Task: estimate the r2SCAN+rVV10 with HSE06 band edges result for the PbS(100)/GaAs(110) interface.
Answer: valence offset (film less substrate) 0.0140 eV

Q: What does r2SCAN+rVV10 with HSE06 band edges give for the ZnO(10-10)/monoclinic BiVO₄(11-1) interface?
A: The valence offset (film less substrate) is -0.0818 eV and the conduction offset (film less substrate) is -0.699 eV.

Task: estimate the r2SCAN+rVV10 with dielectric-dependent hybrid r2SCAN band edges result for the CuInSe₂(103)/AgGaS₂(103) interface (remark: not checked against measurements).
Answer: valence offset (film less substrate) 0.93 eV and conduction offset (film less substrate) -0.94 eV

Task: estimate the r2SCAN+rVV10 with HSE06 band edges result for the AgScO₂(0001)/InGaP₂(112) [zincblende (110)] interface.
Answer: valence offset (film less substrate) -0.54 eV and conduction offset (film less substrate) 1.20 eV

Q: What does r2SCAN+rVV10 with HSE06 band edges give for R-3m Ca2Pt3O8(0001) on R-3m NiBr2(0001)?
A: The valence offset (film less substrate) is 1.23 eV and the conduction offset (film less substrate) is 0.91 eV.

Q: What does r2SCAN+rVV10 give for the CuInSe₂(103)/CuGaTe₂(103) interface, lattice match 2 (remark: not checked against measurements)?
A: The valence offset (film less substrate) is -0.32 eV and the conduction offset (film less substrate) is -0.91 eV.

Q: What does r2SCAN+rVV10 with HSE06 band edges give for the ScAlN₂(110) [wurtzite (10-10)]/Ge(110) interface?
A: The valence offset (film less substrate) is -2.53 eV and the conduction offset (film less substrate) is 1.01 eV.

Q: What does r2SCAN+rVV10 with HSE06 band edges give for Fm-3m PbTe(100) on Fm-3m SrO(100)?
A: The valence offset (film less substrate) is 1.17 eV and the conduction offset (film less substrate) is -3.22 eV.

Task: estimate the r2SCAN+rVV10 with HSE06 band edges result for the YVO₄(100)/cubic HfO₂(111) interface.
Answer: valence offset (film less substrate) -0.49 eV and conduction offset (film less substrate) -1.47 eV

Task: estimate the r2SCAN+rVV10 with dielectric-dependent hybrid r2SCAN band edges result for the cubic CuI(100)/MgSiAs₂(001) interface, lattice match 2 (remark: not checked against measurements).
Answer: valence offset (film less substrate) 0.54 eV and conduction offset (film less substrate) 1.50 eV

Q: What does r2SCAN+rVV10 with HSE06 band edges give for P63mc GaN(10-10) on I41/amd SrCu2O2(100)?
A: The valence offset (film less substrate) is -0.56 eV and the conduction offset (film less substrate) is -0.45 eV.

Task: estimate the HSE result for the CdGeAs₂(110)/AlInAs₂(100) [zincblende (110)] interface (remark: not checked against measurements).
Answer: valence offset (film less substrate) 0.21 eV and conduction offset (film less substrate) -0.75 eV